Calculated properties

At the r²SCAN level, C10H6CdN12 (space group I41/amd) shows a r2SCAN E_g w/o SOC of 3.54 eV.
At the r²SCAN level, Cd3In2F8 (space group C2/m) shows a r2SCAN E_g w/o SOC of 1.90 eV.
According to r²SCAN, Cs2Sc2TiSe6 (space group #12) has a r2SCAN E_g w/o SOC of 0.87 eV.
At the r²SCAN level, C16H22CdN4O8 (space group P-1) shows a r2SCAN E_g w/o SOC of 2.25 eV.
According to r²SCAN, CaSb3F15 (space group #19) has a r2SCAN E_g w/o SOC of 4.96 eV.
At the r²SCAN level, C18H13ClN2O (space group #2) shows a r2SCAN E_g w/o SOC of 1.54 eV.
At the r²SCAN level, Sn2SeS (space group #31) shows a r2SCAN E_g w/o SOC of 0.88 eV.
At the r²SCAN level, SrSeF6 (space group #225) shows a r2SCAN E_g w/o SOC of 4.97 eV.
According to r²SCAN, La2HgO2S2 (space group #137) has a r2SCAN E_g w/o SOC of 2.03 eV.
According to r²SCAN, Cs3NiCl7 (space group #127) has a r2SCAN E_g w/o SOC of 0.85 eV.
At the r²SCAN level, Rb3Br2Cl (space group #71) shows a r2SCAN E_g w/o SOC of 5.08 eV.
As measured, Ga2O3 (Pna21) has a band gap of 4.9 eV (κ). According to r²SCAN, orthorhombic kappa-Ga2O3 has a r2SCAN E_g w/o SOC of 3.16 eV.